Q: What does r²SCAN+rVV10 give for a triclinic ordered K2Te1.5S1.5(-111) slab [P1]?
A: The surface energy σ is 0.31 J/m2.

Q: What does r²SCAN+rVV10 give for the (011) surface of Sr2GeTe2S2 [P21/m]?
A: The surface energy σ is 0.41 J/m2.

Task: estimate the DFT (r2SCAN) result for a tetragonal EuGa2Al2(100) slab [I4/mmm] (8.4-Å-thick slab).
Answer: surface energy σ 0.98 J/m2

Task: estimate the hybrid DFT (HSE06) result for the (110) surface of BaSrPt [F-43m] (10.5 Å film) (remark: doubtful: it includes the strain energy of another functional's geometry).
Answer: surface energy σ 0.42 J/m2

Task: estimate the r²SCAN+rVV10 result for the (110) surface of CsSbSe2 [P21/c].
Answer: surface energy σ 0.24 J/m2

Task: estimate the DFT (r2SCAN) result for the (010) surface of LaAgW2O8 [C2/m] (ending in La over 2 O and W).
Answer: surface energy σ 0.83 J/m2

Q: What does DFT (r2SCAN) give for a tetragonal Fe9Sn(001) slab [P4/m]?
A: The surface energy σ is 1.94 J/m2.

Task: estimate the DFT (r2SCAN) result for the (11-20) surface of MgZn4Te5 [P3m1].
Answer: surface energy σ 0.28 J/m2

Q: What does DFT (r2SCAN) give for an α-ThSi2-type LaGe2(001) slab (Ge-terminated, with La beneath)?
A: The surface energy σ is 0.79 J/m2.

Task: estimate the DFT (r2SCAN) result for a cubic Fe13Ga3(110) slab [Pm-3m].
Answer: surface energy σ 2.12 J/m2

Q: What does hybrid DFT (HSE06) give for a tetragonal Pt2CuZn(100) slab [I4/mmm] (9.9-Å-thick slab) (remark: doubtful: it includes the strain energy of another functional's geometry)?
A: The surface energy σ is 1.74 J/m2.

Task: estimate the DFT (r2SCAN) result for the (120) surface of CoPd5Sb3 [Amm2] (no spin).
Answer: surface energy σ 0.97 J/m2